Within HSE06, tetragonal CsCl2F in P4/mmm, no. 123 is found to have a computed minimum direct band gap of 4.17 eV.
Within r²SCAN+rVV10, monoclinic P2N6H10S in P21/c, no. 14 is found to have an energy above hull (E_hull) of 0.0 meV per atom, an E_coh of 3.73 eV atom⁻¹ and a crystal density of 1.77 g cm⁻³.
V3O4Se2 in P3m1 was studied in rVV10, where its formation enthalpy equals -1.51 eV atom⁻¹.
RbLiPuCl5 in C2/c was studied in r²SCAN+rVV10, where its computed minimum direct band gap equals 1.03 eV.
Within r²SCAN+rVV10, trigonal Ga2NiSe4 in P-3m1, no. 164 is found to have an exfoliation energy (E_exf) of 16.4 meV/Å², an exfoliation energy E_exf of 29 meV per atom, an ionisation energy I of the free-standing layer of 4.89 eV and an electron affinity (EA) of a single layer of 3.70 eV.
Within r²SCAN, tetragonal Zn2CoFeBa2As4 in P-4m2, no. 115 (remark: the magnetic order is undecided) is found to have a largest atomic magnetic moment of 3.00 Bohr magnetons, a spontaneous magnetization of 0.11 T and a magnitude of the spin polarisation P at the Fermi energy of 3 %.
tetragonal Rh2CrMg in P4/mmm, no. 123 was studied in r²SCAN-L, where its cell volume per atom equals 14.3 Å3/atom.
monoclinic Ag2Te2Se in C2/m, no. 12 was studied in r²SCAN, where its formation enthalpy equals -0.01 eV atom⁻¹.